Simulation summary

interfacial H interstitial, TiSi(010) on Si(110) (1.59×10¹⁴ atoms/cm²) was studied in DFT-HSE06 (remark: the contact is strongly strained; an idealized interface; the same calculation in r2SCAN failed its lab check), where its energy relative to the main interface site (as an interstitial, in the interior of Si) equals 1.98 eV, its energy relative to the main interface site (as an interstitial, in the interface) equals 0.00 eV and its energy relative to the main interface site (as an interstitial, in the interior of TiSi) equals 0.53 eV.
Pb3S2Te (space group P-3m1) (P-3m1 order with 17% unlike pairs) was studied in mBEEF, where its computed band gap equals 0.68 eV.
Within DFT-r2SCAN, Sc4BBi2(001) surface (space group I4/mmm) (outermost layer Sc, subsurface Bi) is found to have a work function of 2.95 eV.
Within DFT-r2SCAN, wurtzite-stannite Cu2CdSiSe4 is found to have a nearest neighbours (Si–Se) of 2.30 Å, a nearest neighbours (Cu–Se) of 2.41 Å and a nearest neighbours (Cd–Se) of 2.64 Å.